With r²SCAN, we obtain for the lithium copper niobium sulfide Li₂CuNbS₄ in Pmn2₁, #31 a density-of-states mass of conduction electrons of 3.9 m_0, an effective density of states in the conduction band at 300 K of 1.9e+20 cm⁻³, a CB1–CB2 separation of 0.00 eV, an effective mass (holes) of 5.7 m_0, a density-of-states mass md* for holes of 12 m_0 and an effective density of states in the valence band at 300 K of 1.1e+21 cm⁻³.

Calculations on GdOS in Cmce, #64 with r²SCAN yield a density-of-states mass of conduction electrons of 5.3 m_0, an effective density of states in the conduction band at 300 K of 3e+20 cm⁻³, an energy distance to the next-lowest conduction band with the same spin orientation of 0.00 eV, an effective mass (holes) of 0.69 m_0, a density-of-states mass md* for holes of 1.3 m_0 and an effective density of states in the valence band at 300 K of 3.9e+19 cm⁻³.